Na2PdO3 [C2/m] by r2SCAN shifted to the HSE06 gap -> refractive index n for 589 nm light polarised normal to (001) 2.32, n (E ∥ b, λ = 589 nm) 2.61, refractive index along the a axis at 589 nm 2.62
V3WSe8 [Cm] by r2SCAN+rVV10 shifted to the HSE06 gap -> refractive index at 589 nm normal to the bc plane 3.54, n (E ∥ c, λ = 589 nm) 3.90, n (E ∥ b, λ = 589 nm) 4.24
KNa2P3O6N3H3·2H2O [P-1] by r2SCAN shifted to the HSE06 gap -> n (λ = 589 nm, E at 35° to a) 1.57, n (E ∥ c, λ = 589 nm) 1.58, real part of the refractive index at 589 nm with the electric field 47° off the b axis 1.60
SrZnOTe [P63mc] by r2SCAN shifted to the HSE06 gap -> no(589 nm) 2.56, n (E ∥ c, λ = 589 nm) 2.29
Ba4CuInS6 [P21/c] by r2SCAN+rVV10 shifted to the HSE06 gap -> n (E ∥ b, λ = 589 nm) 2.36, refractive index at 589 nm at 7° to the c axis 2.36, refractive index at 589 nm nearly parallel to a* 2.41
CaAlNbO5 [C2/c] by r2SCAN shifted to the HSE06 gap -> n (E ∥ b, λ = 589 nm) 1.97, refractive index at 589 nm normal to the bc plane 2.00, n (E ∥ c, λ = 589 nm) 2.02
KBa2NpO5 [Immm] by r2SCAN shifted to the HSE06 gap -> refractive index along the a axis at 589 nm 1.88, n (E ∥ b, λ = 589 nm) 1.88, n (E ∥ c, λ = 589 nm) 1.96
AgGeO(AsO4) [C2/c] by r2SCAN shifted to the HSE06 gap -> refractive index at 589 nm at 17° to the c axis 1.97, n (E ∥ b, λ = 589 nm) 1.98, n (λ = 589 nm, E at 41° to a) 1.99
olivine-type NaLuSiO4 by r2SCAN shifted to the HSE06 gap -> refractive index along the a axis at 589 nm 1.71, n (E ∥ b, λ = 589 nm) 1.70, n (E ∥ c, λ = 589 nm) 1.68
Li2PdTeO6 [R3] by r2SCAN shifted to the HSE06 gap -> no(589 nm) 2.36, n (E ∥ c, λ = 589 nm) 2.10
C6H11NO3 [P21] by r2SCAN+rVV10 shifted to the HSE06 gap -> refractive index at 589 nm normal to the bc plane 1.59, n (E ∥ b, λ = 589 nm) 1.61, n (E ∥ c, λ = 589 nm) 1.65
diindium pentatelluride(I) [Cc] by r2SCAN+rVV10 shifted to the HSE06 gap -> n (E ∥ b, λ = 589 nm) 3.78, refractive index at 589 nm at 6° to the c axis 5.13, refractive index at 589 nm nearly parallel to a* 5.86
CsLu2CuS4 [Cmcm] by r2SCAN shifted to the HSE06 gap -> refractive index along the a axis at 589 nm 2.56, n (E ∥ b, λ = 589 nm) 2.45, n (E ∥ c, λ = 589 nm) 2.59
ZnGaAlSe4 [I-4] by r2SCAN shifted to the HSE06 gap -> no(589 nm) 2.63, n (E ∥ c, λ = 589 nm) 2.65
RbLaCdSe3 [Cmcm] by r2SCAN+rVV10 shifted to the HSE06 gap -> refractive index along the a axis at 589 nm 2.49, n (E ∥ b, λ = 589 nm) 2.36, n (E ∥ c, λ = 589 nm) 2.48
CsHgTe [Immm] by r2SCAN+rVV10 shifted to the HSE06 gap -> refractive index along the a axis at 589 nm 4.71, n (E ∥ b, λ = 589 nm) 2.28, n (E ∥ c, λ = 589 nm) 2.86
CsPmSnS3 [P21/m] by r2SCAN+rVV10 shifted to the HSE06 gap -> refractive index at 589 nm nearly parallel to a* 2.36, refractive index at 589 nm at 7° to the c axis 2.39, n (E ∥ b, λ = 589 nm) 3.07
Sr3CoRhO6 [C2/c] by r2SCAN+U shifted to the HSE06 gap -> refractive index at 589 nm at 26° to the c axis 1.59, n (E ∥ b, λ = 589 nm) 1.85, n (λ = 589 nm, E at 30° to a) 2.82
CuAlSnSe4 [Imma] by r2SCAN shifted to the HSE06 gap -> refractive index along the a axis at 589 nm 2.95, n (E ∥ b, λ = 589 nm) 3.06, n (E ∥ c, λ = 589 nm) 3.13
CuPtSbS3 [P212121] by r2SCAN shifted to the HSE06 gap -> refractive index along the a axis at 589 nm 4.00, n (E ∥ b, λ = 589 nm) 4.35, n (E ∥ c, λ = 589 nm) 4.19
Ba4PbS5 [I4] by r2SCAN shifted to the HSE06 gap with spin–orbit coupling -> no(589 nm) 2.44, n (E ∥ c, λ = 589 nm) 2.49
LiLaMo2O8 [I-4] by r2SCAN shifted to the HSE06 gap -> no(589 nm) 2.15, n (E ∥ c, λ = 589 nm) 2.09 [experiment: LiLaMo2O8 (I41/a): refractive index = 2.05 (single crystal, approximate, 2% Nd-doped laser crystal, listed for 1.06 um emission)]
Li2PdF6 [P42/mnm] by r2SCAN shifted to the HSE06 gap -> no(589 nm) 1.72, n (E ∥ c, λ = 589 nm) 1.81
olivine-type NaEuGeO4 by r2SCAN shifted to the HSE06 gap -> refractive index along the a axis at 589 nm 1.79, n (E ∥ b, λ = 589 nm) 1.75, n (E ∥ c, λ = 589 nm) 1.73